Calculated properties

- La6MoO12 in R-3: HSE06 volume of the conventional unit cell (hexagonal axes) 904.6 Å³, number of atoms in the cell 57
- monoclinic Gd4O4SSe in P2/m, #10: PBE volume of the conventional unit cell 178.1 Å³, number of atoms in the cell 10, volume per atom 17.81 Å³
- trigonal AsGaPTl in P3m1, #156: PET-OMAD-S (machine-learned potential) volume of the conventional unit cell 99.49 Å³, number of atoms in the cell 4
- rhombohedral CuPt3Sn6 in R-3m, #166: PBEsol volume of the conventional unit cell (hexagonal axes, Z = 3) 635.9 Å³
- cubic OSSn in P213, #198: MACE-MPA-0 (machine-learned potential) volume of the conventional unit cell (12 atoms) 191.6 Å³, volume per atom 15.97 Å³
- orthorhombic CuGeHf in Pnma, #62: r2SCAN volume of the conventional unit cell 188.4 Å³, number of atoms in the cell 12
- hexagonal dicobalt germanide in P63/mmc, #194: MS1 volume of the conventional unit cell (Z = 2) 66.11 Å³, volume per atom 11.02 Å³
- trigonal magnesium fluoride (MgF2) in P3121, #152: PET-OMat-S (machine-learned potential) volume of the conventional unit cell 201.5 Å³, number of formula units Z 3